When Lu2Mo3O12 (No. 15) is calculated with r²SCAN, the energy above the convex hull is 8 meV/atom, the cohesive energy (E_coh) is 6.20 eV/atom and the D_calc is 6.29 g cm⁻³.
When NiAlF5 (Immm) is calculated with r2SCAN+U, the energy above the convex hull is 67 meV/atom and the D_calc is 3.78 g cm⁻³.
When Nb4CoPt3 (Pmm2) is calculated with r²SCAN, the energy above the convex hull is 63 meV/atom, the cohesive energy (E_coh) is 6.44 eV/atom, the D_calc is 13.28 g cm⁻³ and the DFT+SOC formation energy is -0.499 eV/atom.
We ran r2SCAN+U on Mg(VO)2(PO4)2·4H2O (No. 87) and found that its energy above the convex hull is 0.0 meV/atom and its D_calc is 2.66 g cm⁻³.
We ran r2SCAN+rVV10 on RbICl4 (I4/mcm) and found that its energy above the convex hull is 12 meV/atom, its cohesive energy (E_coh) is 2.31 eV/atom, its D_calc is 2.95 g cm⁻³ and its DFT+SOC formation energy is -1.059 eV/atom.
When Cs2NiH6 (No. 225) is calculated with r²SCAN, the energy above the convex hull is 0.0 meV/atom, the cohesive energy (E_coh) is 2.49 eV/atom and the D_calc is 3.24 g cm⁻³.
When C8H10Br2CdN6O2 (No. 2) is calculated with r2SCAN+rVV10, the energy above the convex hull is 99 meV/atom, the cohesive energy (E_coh) is 4.65 eV/atom and the D_calc is 2.52 g cm⁻³.
We ran r2SCAN+U on Mg5MnO6 (No. 12) and found that its energy above the convex hull is 16 meV/atom and its D_calc is 3.92 g cm⁻³.
When Rb2Np3HfO12 (No. 166) is calculated with r²SCAN, the energy above the convex hull is 36 meV/atom, the cohesive energy (E_coh) is 6.07 eV/atom, the D_calc is 6.41 g cm⁻³ and the DFT+SOC formation energy is -3.065 eV/atom.
We ran r²SCAN on Fe4ZnGa11 (No. 10) and found that its energy above the convex hull is 22 meV/atom, its cohesive energy (E_coh) is 3.29 eV/atom and its D_calc is 7.00 g cm⁻³.
We ran r2SCAN+rVV10 on LiNpSbS4 (No. 74) and found that its energy above the convex hull is 44 meV/atom, its cohesive energy (E_coh) is 4.29 eV/atom, its D_calc is 4.72 g cm⁻³ and its DFT+SOC formation energy is -1.194 eV/atom.
When Na4Fe2O5 (P21/c) is calculated with r2SCAN+U, the energy above the convex hull is 9 meV/atom and the D_calc is 3.20 g cm⁻³.